r2SCAN run on V3PtC (#221) finished: modulus of rigidity (G) = 140 GPa, Young's modulus of elasticity = 348 GPa, Poisson ratio = 0.24, mass per unit volume = 9.60 g/cc, bulk modulus B = 225 GPa, universal anisotropy = 0.19
r2SCAN+rVV10 with HSE06 band edges run on SrLaSbTe (#160), V_La defect (remark: further charges may be stable) finished: unpaired electron number in the q = +2 state = 1, unpaired electron number in the q = +1 state = 0.00, unpaired electron number in the q = -3 state = 0.00
r2SCAN+rVV10 with HSE06 band edges run on BaTe2 (#140), H_i defect, in the growth limit that most favours this defect (remark: further charges may be stable) finished: formation energy with the Fermi level at midgap = 1.79 eV
r2SCAN+rVV10 run on La2Br5 (#11) finished: energy separation to the next valence band of the same spin = 0.00 eV
r2SCAN run on In4Ga3P5Sb2 (#160) finished: lattice constant a = 3.812 Å, unit-cell edge length c = 70.36 Å, mass per unit volume = 6.003 g/cc, mean distance to the closest neighbouring atom = 2.672 Å
r2SCAN+rVV10 run on Nb(AsF6)F4 (P-1) finished: ratio of bulk modulus to shear modulus = 2.05, speed of longitudinal sound waves = 2.59 km/s, transverse sound velocity = 1.41 km/s, vm = 1.57 km/s, Debye temperature (ΘD) = 195 K, theoretical minimum κL = 0.52 W/mK
HSE06 run on CaAg2SeTe (P3m1) finished: mean atomic volume = 25.5 Å³/atom
r2SCAN+rVV10 run on PdAu2F6 (#2) finished: electron effective mass m* (in-plane) = 1.2 m₀, electron DOS effective mass = 4.2 m₀, CB effective density of states at room temperature = 2.2e+20 per cm³, energy difference between the first and second conduction bands = 1.28 eV, hole effective mass mp* = 7.4 m₀, effective mass of holes within the layers = 7.2 m₀
HSE06 run on BaIn2Te2S2(010) (#66), half a layer of Ba termination above S, from the bulk band edges finished: VBM depth below vacuum = 4.37 eV
r2SCAN+U run on Li2MgVF6 (#146) finished: saturation magnetic polarisation Js = 0.34 T
r2SCAN run on SrLaMnWO6 (#82) finished: Néel point = 141 K, magnetic ordering temperature in the mean-field approximation = 205 K, Curie–Weiss temperature = -64 K, spin-wave velocity vsw (maximum) = 8.4 km/s, slowest spin-wave velocity vsw = 3.9 km/s; vs experiment: SrLaMnWO6 (ordered perovskite): Curie-Weiss temperature -130 K (extrapolated from Curie-Weiss region above 400 C)
r2SCAN+U run on KNiO2 (#12) finished: formation energy from the elements = -1.25 eV atom⁻¹
Slack's formula on r2SCAN's elastic constants run on LaY3Sc4O12 (#6) finished: Slack-model lattice thermal conductivity κL at room temperature = 9.1 W/mK
GFN1-xTB (tight binding) run on SnSi7C8 (F-43m) finished: mean atomic volume = 11.5 Å³/atom
r2SCAN run on YSi (#62) finished: modulus of rigidity (G) = 71.1 GPa, Young's modulus of elasticity = 170 GPa, Poisson ratio = 0.20, mass per unit volume = 4.47 g/cc, bulk modulus B = 93.4 GPa, universal anisotropy = 0.18; vs experiment: YSi (Cmcm): density 4.53 g/cm³ (X-ray)
HSE06 run on olivine Cd2GeO4 finished: calculated min. direct gap = 2.83 eV